DFT results

Formula & Space group & Theory & Result \\
\hline
ZnSnBi$_2$ & #160 & PBE & volume of the conventional unit cell (hexagonal axes, 12 atoms) 430.0 Å³ \\
spiroffite (Mn$_2$Te$_3$O$_8$) & - & HSE06 & volume of the unit cell 832.5 Å³; number of formula units Z 4 \\
ordered In$_{0.75}$Ga$_{0.25}$P$_{0.25}$Sb$_{0.75}$ & #25 & PBE & unit cell volume (8 atoms) 257.3 Å³ \\
Ta$_2$NbN$_3$ & #174 & PBEsol & conventional cell volume 67.38 Å³; number of formula units Z 1; volume per atom 11.23 Å³ \\
La3Mg2Au3Tl & Amm2 & r2SCAN & unit cell volume 459.9 Å³; number of formula units Z 2; volume per atom 25.55 Å³ \\
Zn3CoN & P4/mmm & PBEsol & cell volume 61.46 Å³; number of atoms in the cell 5; volume per atom 12.29 Å³ \\
Ba$_3$LaIr$_2$O$_9$ & #194 & PBEsol & cell volume V (30 atoms) 452.7 Å³; volume per atom 15.09 Å³ \\
Sc$_6$TeSe$_5$ & #156 & optB88-vdW & volume of the conventional unit cell 283.6 Å³; number of atoms in the cell 12; volume per atom 23.63 Å³ \\